{"compound": "Pd₆Sc₂B", "space_group": "P4/mmm, #123", "method": "r²SCAN", "colour parameter L*": 82, "color coordinate a*": -4, "CIELAB b*": 4, "metric chroma C*ab": 5}
{"compound": "SnCu₂Ca₂", "space_group": "C2/c, #15", "method": "r²SCAN", "G [GPa]": 28.8, "Young's modulus (Y) [GPa]": 73.8, "Poisson's ratio": 0.28, "calculated density [g/cm3]": 4.95, "bulk modulus B [GPa]": 55.9, "universal anisotropy index A^U": 0.30}
{"compound": "TiW", "space_group": "Cmmm", "method": "r²SCAN", "main component Vzz of the EFG tensor at Ti [×10²¹ V/m²]": -3.79, "EFG asymmetry (Ti)": 0.53, "magnitude of e²qQ/h at the Ti site [MHz]": 22.6, "highest Ti NQR frequency [MHz]": 4.71, "main component Vzz of the EFG tensor at W [×10²¹ V/m²]": 18.7, "EFG asymmetry (W)": 0.72}
{"compound": "In₃Au₃Y₂Ca", "space_group": "Amm2, #38", "method": "r²SCAN", "DOS at EF [per eV per atom]": 0.46}